Calculations on monoclinic ordered MnS₀.₂₅Se₀.₇₅ in Cm with MACE-MPA-0 (machine-learned potential) (remark: not the ground state) yield a bulk modulus of 38 GPa.

Calculations on trigonal silicon sesquitelluride in P-31m with rVV10 yield a bulk modulus of 32 GPa.

With r2SCAN+U+rVV10, we obtain for trigonal Fe₂K₃Cl₉ in P-3m1 a bulk modulus of 26 GPa.

With r2SCAN+U, we obtain for triclinic potassium manganese(II) phosphate in P-1 a bulk modulus of 33 GPa.

Calculations on cubic OsNbAs in F-43m with MACE-MPA-0 (machine-learned potential) yield a bulk modulus of 210 GPa.

Calculations on tetragonal Sr₂HFBr₂ in P-4m2 with PBEsol yield a bulk modulus of 42 GPa.

With r2SCAN, we obtain for hexagonal Sn₅PdCa₃ in P-62m a bulk modulus of 53 GPa.

Calculations on trigonal NiWP₈ in P-31c with r2SCAN yield a bulk modulus of 153 GPa.